Simulation summary

Calculations on Y3Mg3PdGe2 (P-62m) with r²SCAN yield a Ge NQCC (absolute value) of 22.6 MHz and a frequency of the uppermost Ge NQR line of 3.76 MHz.
With r2SCAN+rVV10, we obtain for monoclinic NiV2Se4S2 (C2/m) a V NQCC (absolute value) of 2.93 MHz, a frequency of the uppermost V NQR line of 0.610 MHz, a S-site Vzz of 4.34 ×10²¹ V/m², a sulfur electric field gradient (EFG) asymmetry parameter of 0.48, a S NQCC (absolute value) of 7.28 MHz and a frequency of the uppermost S NQR line of 3.77 MHz.
Calculations on tetragonal Ba2PdZn4Ga3 (P-4m2) with r²SCAN yield a Pd NQCC (absolute value) of 123 MHz and a frequency of the uppermost Pd NQR line of 36.9 MHz.
With r2SCAN+rVV10, we obtain for orthorhombic CuP4S3I (Cmce) an I NQCC (absolute value) of 365 MHz and a frequency of the uppermost I NQR line of 97.3 MHz.
Calculations on KSr2YBr8 (P2/m) with r2SCAN+rVV10 yield a Sr NQCC (absolute value) of 14.5 MHz, a frequency of the uppermost Sr NQR line of 2.28 MHz, an Y-site Vzz of 3.77 ×10²¹ V/m² and an yttrium electric field gradient (EFG) asymmetry parameter of 0.02.
With r²SCAN, we obtain for K6TiF12 (R-3) a Ti NQCC (absolute value) of 7.25 MHz and a frequency of the uppermost Ti NQR line of 1.55 MHz.
With r²SCAN, we obtain for ScNi2P2 (I4/mmm) a Ni NQCC (absolute value) of 4.28 MHz, a frequency of the uppermost Ni NQR line of 2.14 MHz, a P-site Vzz of 4.93 ×10²¹ V/m² and a phosphorus electric field gradient (EFG) asymmetry parameter of 0.00.
With r2SCAN+rVV10, we obtain for 1T-vanadium disulfide a S NQCC (absolute value) of 6.37 MHz and a frequency of the uppermost S NQR line of 3.19 MHz.
Calculations on trigonal CaZrTeO6 (P-31c) with r²SCAN yield a Zr NQCC (absolute value) of 40.6 MHz, a frequency of the uppermost Zr NQR line of 12.2 MHz, a Te-site Vzz of 1.55 ×10²¹ V/m², a tellurium electric field gradient (EFG) asymmetry parameter of 0.00, an O-site Vzz of 9.96 ×10²¹ V/m² and an oxygen electric field gradient (EFG) asymmetry parameter of 0.21.
With r2SCAN+U, we obtain for Rb2AlNp3O12 (C2/m) an Al NQCC (absolute value) of 1.45 MHz and a frequency of the uppermost Al NQR line of 0.424 MHz.
With r2SCAN+rVV10, we obtain for monoclinic BiICl2 (C2/m) an I NQCC (absolute value) of 656 MHz, a frequency of the uppermost I NQR line of 196 MHz, a Cl-site Vzz of -10.3 ×10²¹ V/m², a chlorine electric field gradient (EFG) asymmetry parameter of 0.29, a Cl NQCC (absolute value) of 20.3 MHz and a frequency of the uppermost Cl NQR line of 10.3 MHz.
Calculations on tetragonal Hf2TiPdN (P4/mmm) with r²SCAN yield a Ti NQCC (absolute value) of 57.4 MHz, a frequency of the uppermost Ti NQR line of 12.3 MHz, a N-site Vzz of -0.38 ×10²¹ V/m², a nitrogen electric field gradient (EFG) asymmetry parameter of 0.00, a N NQCC (absolute value) of 0.187 MHz and a frequency of the uppermost N NQR line of 0.140 MHz.
With r2SCAN+rVV10, we obtain for C8H8BrNOTe (C2/c) a Br NQCC (absolute value) of 267 MHz and a frequency of the uppermost Br NQR line of 133 MHz.
Calculations on hexagonal ScMgGe (P-62m) with r²SCAN yield a Mg NQCC (absolute value) of 2.29 MHz and a frequency of the uppermost Mg NQR line of 0.641 MHz.
With r²SCAN, we obtain for tetragonal La2MnAgN (P4/mmm) a N NQCC (absolute value) of 0.112 MHz and a frequency of the uppermost N NQR line of 0.084 MHz.
Calculations on orthorhombic MgCo6AsP3 (Amm2) with r²SCAN yield an As NQCC (absolute value) of 62.3 MHz and a frequency of the uppermost As NQR line of 32.8 MHz.
With r2SCAN+U, we obtain for orthorhombic Rb2NaTiF6 (Immm) a Na NQCC (absolute value) of 0.258 MHz, a frequency of the uppermost Na NQR line of 0.130 MHz, a Ti-site Vzz of 8.97 ×10²¹ V/m², a titanium electric field gradient (EFG) asymmetry parameter of 0.17, a Ti NQCC (absolute value) of 53.6 MHz and a frequency of the uppermost Ti NQR line of 11.4 MHz.
Calculations on HfCo2Pd (P4/mmm) with r²SCAN yield a Co NQCC (absolute value) of 44.9 MHz, a frequency of the uppermost Co NQR line of 9.62 MHz, a Pd-site Vzz of -7.81 ×10²¹ V/m², a palladium electric field gradient (EFG) asymmetry parameter of 0.00, a Pd NQCC (absolute value) of 125 MHz and a frequency of the uppermost Pd NQR line of 37.4 MHz.
Calculations on tetragonal MgPd7Sb2 (I4/mmm) with r²SCAN yield a Sb NQCC (absolute value) of 104 MHz and a frequency of the uppermost Sb NQR line of 31.3 MHz.
Calculations on Al(OH)2Cl·2H2O (C2/c) with r2SCAN+rVV10 yield a Cl NQCC (absolute value) of 2.59 MHz and a frequency of the uppermost Cl NQR line of 1.48 MHz.
Calculations on tetragonal Ra3SrCa2Mo2O12 (P-4m2) with r²SCAN yield a Ca NQCC (absolute value) of 0.283 MHz, a frequency of the uppermost Ca NQR line of 0.057 MHz, a Mo-site Vzz of 0.70 ×10²¹ V/m², a molybdenum electric field gradient (EFG) asymmetry parameter of 0.46, a Mo NQCC (absolute value) of 0.371 MHz and a frequency of the uppermost Mo NQR line of 0.107 MHz.
With r2SCAN+rVV10, we obtain for orthorhombic RbNa2Hg2Br7 (Imm2) a Na NQCC (absolute value) of 1.61 MHz and a frequency of the uppermost Na NQR line of 0.903 MHz.
Calculations on rhombohedral scandium oxide (R-3c) with r²SCAN yield an O NQCC (absolute value) of 0.874 MHz and a frequency of the uppermost O NQR line of 0.261 MHz.
Calculations on orthorhombic SrAg2Zn (Cmcm) with r²SCAN yield a Zn NQCC (absolute value) of 4.21 MHz and a frequency of the uppermost Zn NQR line of 1.25 MHz.
Calculations on hexagonal Y8RuAl3 (P63mc) with r²SCAN yield an Al NQCC (absolute value) of 3.99 MHz and a frequency of the uppermost Al NQR line of 1.13 MHz.
Calculations on TaRuRhGa (I-4m2) with r²SCAN yield a Ru NQCC (absolute value) of 29.3 MHz, a frequency of the uppermost Ru NQR line of 8.80 MHz, a Rh-site Vzz of 2.12 ×10²¹ V/m², a rhodium electric field gradient (EFG) asymmetry parameter of 0.00, a Ga-site Vzz of 0.89 ×10²¹ V/m² and a gallium electric field gradient (EFG) asymmetry parameter of 0.00.
With r2SCAN+rVV10, we obtain for monoclinic K2BiScSe4 (P2/m) a Sc NQCC (absolute value) of 3.66 MHz and a frequency of the uppermost Sc NQR line of 0.765 MHz.
Calculations on ThCr2Si2-type BaCo2As2 with r²SCAN yield a Co NQCC (absolute value) of 17.7 MHz, a frequency of the uppermost Co NQR line of 3.49 MHz, an As-site Vzz of -0.87 ×10²¹ V/m², an arsenic electric field gradient (EFG) asymmetry parameter of 0.58, an As NQCC (absolute value) of 6.52 MHz and a frequency of the uppermost As NQR line of 3.44 MHz.
Calculations on LaIrSb (Pnma) with r²SCAN yield a Sb NQCC (absolute value) of 68.7 MHz and a frequency of the uppermost Sb NQR line of 20.5 MHz.
Calculations on CsRbMoO4 (P21/m) with r²SCAN yield a Rb NQCC (absolute value) of 14.6 MHz, a frequency of the uppermost Rb NQR line of 7.90 MHz, a Mo-site Vzz of 3.91 ×10²¹ V/m², a molybdenum electric field gradient (EFG) asymmetry parameter of 0.02, a Mo NQCC (absolute value) of 2.08 MHz and a frequency of the uppermost Mo NQR line of 0.624 MHz.
Calculations on tetragonal Ti4NbGa3 (I4/mcm) with r²SCAN yield a Nb NQCC (absolute value) of 129 MHz and a frequency of the uppermost Nb NQR line of 21.5 MHz.
With r²SCAN, we obtain for hexagonal NiTa3S6 (P6322) a S NQCC (absolute value) of 6.96 MHz and a frequency of the uppermost S NQR line of 3.58 MHz.